DFT results

| Crystal | Space group | Method | Heat of formation [eV per atom] |
|---|---|---|---|
| InMo2S4 | R-3m | r2SCAN meta-GGA | -0.80 |